Compound, Space group, Case, Method, (V − V0)/V0 [%]
ZrTiSn₂Se₂, P4mm, 4 GPa, r2SCAN, -3.702
Sn8GePb7, P-4, at 1 GPa, r2SCAN, -2.578
C₃H₃N₃S₃, P1̄, 1 GPa, r2SCAN+D3(BJ), -5.799
InGaP2, P3m1, at 1 GPa, PBEsol, -1.315
1T-Nb₂CS₂, P3̄m1, 0.5 GPa, r2SCAN+D3(BJ), -0.739
Ba2Ni2In, R-3m, at 2 GPa, PBEsol, -9.423
rhombohedral WS₂, -, 1.5 GPa, rev-vdW-DF2, -2.995
Pd₃In₂Sn₃, R3̄m, 20 GPa, r2SCAN, -15.13